DFT-r2SCAN gives La3BeInS7 (P63) a field gradient Vzz (La) of 9.28 ×10²¹ V/m², a field gradient's asymmetry (La) of 0.56, a quadrupole coupling size (La) of 46.2 MHz, a highest NQR line (La) of 9.58 MHz, a field gradient Vzz (Be) of 0.084 ×10²¹ V/m² and a field gradient's asymmetry (Be) of 0.00.